First-principles data

MnBa2Te6 (space group #38) (wavelength: 633, thickness: 10) was studied in r²SCAN+rVV10, where its yellowness b* equals 31, its chroma C* equals 32, its share of sunlight that a flat surface absorbs equals 42 %, its transmittance of daylight through a film 10 nm thick equals 81 %, its width of the hyperbolic range of photon energy equals 2.03 eV and its contrast of the reflectance between polarisations at 633 nm equals 62 points.